- Al1 Mo1 O4 [Cmmm]: r2SCAN+U √⟨u_a²⟩ of O at 298 K 0.068 Å, square root of the b-axis mean-square displacement of O at 298 K 0.067 Å, rms vibrational amplitude of oxygen in the c direction at 298 K 0.065 Å
- Ni1 O4 Te1 [Imma]: r2SCAN+U √⟨u_a²⟩ of O at 298 K 0.084 Å, square root of the b-axis mean-square displacement of O at 298 K 0.076 Å, rms vibrational amplitude of oxygen in the c direction at 298 K 0.082 Å
- Na2Se2 [P63/mmc]: r2SCAN+rVV10 rms vibrational amplitude of sodium in the c direction at 298 K 0.159 Å, Na RMS displacement ⊥ c at 298 K 0.146 Å, rms vibrational amplitude of selenium in the c direction at 298 K 0.125 Å, Se RMS displacement ⊥ c at 298 K 0.139 Å
- Na₂Mg(SeO₄)₂·2H₂O [P-1]: r2SCAN √⟨u_a²⟩ of O at 298 K 0.116 Å, square root of the b-axis mean-square displacement of O at 298 K 0.118 Å, rms vibrational amplitude of oxygen in the c direction at 298 K 0.117 Å
- Li3LaBi2 [P-3m1]: r2SCAN rms vibrational amplitude of lithium in the c direction at 298 K 0.163 Å, Li RMS displacement ⊥ c at 298 K 0.152 Å, rms vibrational amplitude of lanthanum in the c direction at 298 K 0.095 Å, La RMS displacement ⊥ c at 298 K 0.096 Å, rms vibrational amplitude of bismuth in the c direction at 298 K 0.101 Å, Bi RMS displacement ⊥ c at 298 K 0.097 Å
- Cr1 Ga1 Se3 [Pnma]: r2SCAN √⟨u_a²⟩ of Ga at 298 K 0.114 Å, square root of the b-axis mean-square displacement of Ga at 298 K 0.096 Å, rms vibrational amplitude of gallium in the c direction at 298 K 0.108 Å, √⟨u_a²⟩ of Cr at 298 K 0.097 Å, square root of the b-axis mean-square displacement of Cr at 298 K 0.085 Å, rms vibrational amplitude of chromium in the c direction at 298 K 0.092 Å
- Ge1 In4 S3 [I4/mmm]: r2SCAN rms vibrational amplitude of indium in the c direction at 298 K 0.106 Å, In RMS displacement ⊥ c at 298 K 0.108 Å, rms vibrational amplitude of germanium in the c direction at 298 K 0.101 Å, Ge RMS displacement ⊥ c at 298 K 0.100 Å, rms vibrational amplitude of sulfur in the c direction at 298 K 0.109 Å, S RMS displacement ⊥ c at 298 K 0.101 Å
- hexagonal antiperovskite Ba₃BiN: r2SCAN+rVV10 rms vibrational amplitude of barium in the c direction at 298 K 0.146 Å, Ba RMS displacement ⊥ c at 298 K 0.123 Å, rms vibrational amplitude of bismuth in the c direction at 298 K 0.137 Å, Bi RMS displacement ⊥ c at 298 K 0.116 Å, rms vibrational amplitude of nitrogen in the c direction at 298 K 0.108 Å, N RMS displacement ⊥ c at 298 K 0.121 Å
- Ba3HfV2O9 [C2]: r2SCAN+U √⟨u_a²⟩ of V at 298 K 0.062 Å, square root of the b-axis mean-square displacement of V at 298 K 0.059 Å, rms vibrational amplitude of vanadium in the c direction at 298 K 0.062 Å, √⟨u_a²⟩ of O at 298 K 0.077 Å, square root of the b-axis mean-square displacement of O at 298 K 0.078 Å, rms vibrational amplitude of oxygen in the c direction at 298 K 0.078 Å
- Au1 In1 S1 [P2₁/c]: r2SCAN √⟨u_a²⟩ of Au at 298 K 0.089 Å, square root of the b-axis mean-square displacement of Au at 298 K 0.094 Å, rms vibrational amplitude of gold in the c direction at 298 K 0.130 Å, √⟨u_a²⟩ of In at 298 K 0.092 Å, square root of the b-axis mean-square displacement of In at 298 K 0.097 Å, rms vibrational amplitude of indium in the c direction at 298 K 0.128 Å
- PdPtF6 [R-3]: r2SCAN rms vibrational amplitude of palladium in the c direction at 298 K 0.088 Å, Pd RMS displacement ⊥ c at 298 K 0.095 Å, rms vibrational amplitude of platinum in the c direction at 298 K 0.081 Å, Pt RMS displacement ⊥ c at 298 K 0.088 Å, rms vibrational amplitude of fluorine in the c direction at 298 K 0.128 Å, F RMS displacement ⊥ c at 298 K 0.118 Å
- melilite-type Ho₂Be₂SiO₇: r2SCAN rms vibrational amplitude of holmium in the c direction at 298 K 0.064 Å, Ho RMS displacement ⊥ c at 298 K 0.060 Å, rms vibrational amplitude of beryllium in the c direction at 298 K 0.066 Å, Be RMS displacement ⊥ c at 298 K 0.070 Å, rms vibrational amplitude of silicon in the c direction at 298 K 0.057 Å, Si RMS displacement ⊥ c at 298 K 0.054 Å
- Ga4 Mn1 O8 [C2/m]: r2SCAN+U √⟨u_a²⟩ of Mn at 298 K 0.064 Å, square root of the b-axis mean-square displacement of Mn at 298 K 0.052 Å, rms vibrational amplitude of manganese in the c direction at 298 K 0.054 Å, √⟨u_a²⟩ of Ga at 298 K 0.065 Å, square root of the b-axis mean-square displacement of Ga at 298 K 0.057 Å, rms vibrational amplitude of gallium in the c direction at 298 K 0.064 Å
- Co1 Sn2 [I4/mcm]: r2SCAN rms vibrational amplitude of cobalt in the c direction at 298 K 0.078 Å, Co RMS displacement ⊥ c at 298 K 0.090 Å, rms vibrational amplitude of tin in the c direction at 298 K 0.081 Å, Sn RMS displacement ⊥ c at 298 K 0.077 Å
- As2 In1 K2 Li1 [Cmce]: r2SCAN+rVV10 √⟨u_a²⟩ of In at 298 K 0.098 Å, square root of the b-axis mean-square displacement of In at 298 K 0.110 Å, rms vibrational amplitude of indium in the c direction at 298 K 0.102 Å, √⟨u_a²⟩ of As at 298 K 0.104 Å, square root of the b-axis mean-square displacement of As at 298 K 0.112 Å, rms vibrational amplitude of arsenic in the c direction at 298 K 0.105 Å
- Gd1 O7 Sb1 Sc1 Y1 [Imma]: r2SCAN √⟨u_a²⟩ of O at 298 K 0.080 Å, square root of the b-axis mean-square displacement of O at 298 K 0.076 Å, rms vibrational amplitude of oxygen in the c direction at 298 K 0.076 Å
- Al1 O12 Ru2 Sr6 [C2/m]: r2SCAN √⟨u_a²⟩ of Ru at 298 K 0.051 Å, square root of the b-axis mean-square displacement of Ru at 298 K 0.053 Å, rms vibrational amplitude of ruthenium in the c direction at 298 K 0.056 Å, √⟨u_a²⟩ of O at 298 K 0.088 Å, square root of the b-axis mean-square displacement of O at 298 K 0.089 Å, rms vibrational amplitude of oxygen in the c direction at 298 K 0.086 Å
- Lu1 Na1 P2 S6 [P-1]: r2SCAN √⟨u_a²⟩ of Na at 298 K 0.177 Å, square root of the b-axis mean-square displacement of Na at 298 K 0.179 Å, rms vibrational amplitude of sodium in the c direction at 298 K 0.238 Å, √⟨u_a²⟩ of Lu at 298 K 0.126 Å, square root of the b-axis mean-square displacement of Lu at 298 K 0.108 Å, rms vibrational amplitude of lutetium in the c direction at 298 K 0.144 Å
- Ca2Mn(PO4)2·2H2O [P-1]: r2SCAN+U √⟨u_a²⟩ of Ca at 298 K 0.085 Å, square root of the b-axis mean-square displacement of Ca at 298 K 0.081 Å, rms vibrational amplitude of calcium in the c direction at 298 K 0.091 Å, √⟨u_a²⟩ of Mn at 298 K 0.088 Å, square root of the b-axis mean-square displacement of Mn at 298 K 0.088 Å, rms vibrational amplitude of manganese in the c direction at 298 K 0.102 Å
- Ba1 F8 Sc2 [C2/m]: r2SCAN √⟨u_a²⟩ of Ba at 298 K 0.088 Å, square root of the b-axis mean-square displacement of Ba at 298 K 0.078 Å, rms vibrational amplitude of barium in the c direction at 298 K 0.078 Å, √⟨u_a²⟩ of Sc at 298 K 0.070 Å, square root of the b-axis mean-square displacement of Sc at 298 K 0.074 Å, rms vibrational amplitude of scandium in the c direction at 298 K 0.070 Å
- SrRuO3 [Pnma]: r2SCAN √⟨u_a²⟩ of Sr at 298 K 0.083 Å, square root of the b-axis mean-square displacement of Sr at 298 K 0.079 Å, rms vibrational amplitude of strontium in the c direction at 298 K 0.080 Å, √⟨u_a²⟩ of Ru at 298 K 0.051 Å, square root of the b-axis mean-square displacement of Ru at 298 K 0.051 Å, rms vibrational amplitude of ruthenium in the c direction at 298 K 0.051 Å
- Mn1 Nb1 P1 [Pnma]: r2SCAN √⟨u_a²⟩ of P at 298 K 0.061 Å, square root of the b-axis mean-square displacement of P at 298 K 0.058 Å, rms vibrational amplitude of phosphorus in the c direction at 298 K 0.064 Å
- ZnBeTe2 [I-42d]: r2SCAN+rVV10 rms vibrational amplitude of zinc in the c direction at 298 K 0.112 Å, Zn RMS displacement ⊥ c at 298 K 0.109 Å, rms vibrational amplitude of beryllium in the c direction at 298 K 0.105 Å, Be RMS displacement ⊥ c at 298 K 0.107 Å, rms vibrational amplitude of tellurium in the c direction at 298 K 0.091 Å, Te RMS displacement ⊥ c at 298 K 0.091 Å
- MgGa2GeN4 [I-42m]: r2SCAN rms vibrational amplitude of magnesium in the c direction at 298 K 0.073 Å, Mg RMS displacement ⊥ c at 298 K 0.066 Å, rms vibrational amplitude of gallium in the c direction at 298 K 0.061 Å, Ga RMS displacement ⊥ c at 298 K 0.059 Å, rms vibrational amplitude of germanium in the c direction at 298 K 0.054 Å, Ge RMS displacement ⊥ c at 298 K 0.055 Å
- Mn1 O6 Sm2 Ti1 [P2₁/c]: r2SCAN+U √⟨u_a²⟩ of Sm at 298 K 0.074 Å, square root of the b-axis mean-square displacement of Sm at 298 K 0.066 Å, rms vibrational amplitude of samarium in the c direction at 298 K 0.074 Å, √⟨u_a²⟩ of Mn at 298 K 0.073 Å, square root of the b-axis mean-square displacement of Mn at 298 K 0.072 Å, rms vibrational amplitude of manganese in the c direction at 298 K 0.069 Å
- Cu2Ga2SeS3 [C2]: r2SCAN √⟨u_a²⟩ of Se at 298 K 0.093 Å, square root of the b-axis mean-square displacement of Se at 298 K 0.086 Å, rms vibrational amplitude of selenium in the c direction at 298 K 0.090 Å, √⟨u_a²⟩ of S at 298 K 0.089 Å, square root of the b-axis mean-square displacement of S at 298 K 0.089 Å, rms vibrational amplitude of sulfur in the c direction at 298 K 0.089 Å
- Cr1 P1 S4 [P-1]: r2SCAN+rVV10 √⟨u_a²⟩ of S at 298 K 0.106 Å, square root of the b-axis mean-square displacement of S at 298 K 0.141 Å, rms vibrational amplitude of sulfur in the c direction at 298 K 0.137 Å
- HfNBr [Pmmn]: r2SCAN+rVV10 √⟨u_a²⟩ of Hf at 298 K 0.062 Å, square root of the b-axis mean-square displacement of Hf at 298 K 0.061 Å, rms vibrational amplitude of hafnium in the c direction at 298 K 0.109 Å, √⟨u_a²⟩ of N at 298 K 0.067 Å, square root of the b-axis mean-square displacement of N at 298 K 0.062 Å, rms vibrational amplitude of nitrogen in the c direction at 298 K 0.120 Å
- chalcopyrite MgSiN2 [I-42d]: r2SCAN rms vibrational amplitude of magnesium in the c direction at 298 K 0.079 Å, Mg RMS displacement ⊥ c at 298 K 0.064 Å, rms vibrational amplitude of silicon in the c direction at 298 K 0.054 Å, Si RMS displacement ⊥ c at 298 K 0.052 Å, rms vibrational amplitude of nitrogen in the c direction at 298 K 0.066 Å, N RMS displacement ⊥ c at 298 K 0.060 Å
- Ca1 O6 Rh1 Sr2 [P2₁/c]: r2SCAN √⟨u_a²⟩ of Rh at 298 K 0.059 Å, square root of the b-axis mean-square displacement of Rh at 298 K 0.060 Å, rms vibrational amplitude of rhodium in the c direction at 298 K 0.060 Å, √⟨u_a²⟩ of O at 298 K 0.095 Å, square root of the b-axis mean-square displacement of O at 298 K 0.096 Å, rms vibrational amplitude of oxygen in the c direction at 298 K 0.096 Å
- tetragonal WSi₂ [I4/mmm]: r2SCAN rms vibrational amplitude of tungsten in the c direction at 298 K 0.041 Å, W RMS displacement ⊥ c at 298 K 0.043 Å, rms vibrational amplitude of silicon in the c direction at 298 K 0.053 Å, Si RMS displacement ⊥ c at 298 K 0.060 Å
- Ba4MnGa2S6F4 [Cmce]: r2SCAN √⟨u_a²⟩ of F at 298 K 0.114 Å, square root of the b-axis mean-square displacement of F at 298 K 0.110 Å, rms vibrational amplitude of fluorine in the c direction at 298 K 0.115 Å